Simulation summary

Compound & Symmetry & Theory & Conventional cell volume (12 atoms) [Å³] \\
\hline
TiHfO4 & Pmmm, no. 47 & PET-OMat-S (machine-learned potential) & 141.0 \\